MACE-MPA-0 (machine-learned potential) predicts that GaMn5 (Cmmm) (ε_biax = +0.5% in the (001) plane) (remark: doubtful: it relaxed to a cell whose proportions differ from the given one's by over 8%) has a volume of 11.9 Å³/atom.